Simulation summary

Within DFT (r2SCAN), La3AuGeS7 (space group P63) is found to have a cell volume V of 561.4 Å³ and a number of formula units Z of 2.

Within r²SCAN+rVV10, Ta₄W₄NiSe (space group P4/nmm, No. 129) is found to have a unit cell volume (20 atoms) of 331.6 Å³.

Within PET-OMat-S (machine-learned potential), La₃Cu₄Al₄ (space group I4̄3m, No. 217) is found to have a cell volume (Z = 2) of 453.4 Å³.

Pb3Hg3S2Se4 (space group P-3m1) was studied in PET-OMat-S (machine-learned potential), where its conventional cell volume equals 315.2 Å³ and its number of atoms in the cell equals 12.

Within DFT (r2SCAN), Pt₂Ge₆Ir₂S₇ (space group Cmc2₁, No. 36) is found to have a conventional cell volume (Z = 4) of 1212 Å³.

Within r²SCAN+rVV10, Y₃AlS₆ (space group Cmc2₁, No. 36) is found to have a cell volume V of 903.6 Å³ and a number of formula units Z of 4.

Ti4CN3 (space group Cmmm) was studied in DFT-LDA, where its cell volume equals 148.4 Å³ and its number of formula units Z equals 2.

CdHg₂S₃ (space group I4̄m2, No. 119) was studied in MACE-MPA-0+D3(BJ) (machine-learned potential), where its unit cell volume equals 310.1 Å³ and its number of formula units Z equals 2.

marcasite FeTe₂ was studied in DFT (r2SCAN), where its conventional cell volume equals 127.1 Å³ and its number of atoms in the cell equals 6.

ordered Hf₀.₅Zr₀.₅SiSe (space group P4mm, No. 99) was studied in DFT (PBE), where its conventional cell volume (6 atoms) equals 113.9 Å³.

Within r²SCAN+D4, Pb3Bi(PO4)3 (space group Cc) is found to have a cell volume V of 1129 Å³ and a number of atoms in the cell of 76.

Within DFT (r2SCAN), Hf₃Pt₂ (space group C2/m, No. 12) is found to have a cell volume V (Z = 2) of 210.6 Å³ and a volume per atom of 21.06 Å³.

Within hybrid DFT (HSE06), CaNaAuGeS₄ (space group C2, No. 5) is found to have a unit-cell volume (Z = 2) of 381.6 Å³.

Within DFT (r2SCAN), RbScO₂ (space group P6₃/mmc, No. 194) is found to have a unit cell volume (Z = 2) of 117.8 Å³ and a volume per atom of 14.73 Å³.

Hf₃TiO₈ (space group P1̄, No. 2) was studied in DFT (r2SCAN), where its volume of the unit cell equals 267.1 Å³ and its number of formula units Z equals 2.

Fe5CoPd6 (space group Immm) was studied in DFT (PBEsol), where its volume of the unit cell (Z = 2) equals 314.8 Å³ and its volume per atom equals 13.12 Å³.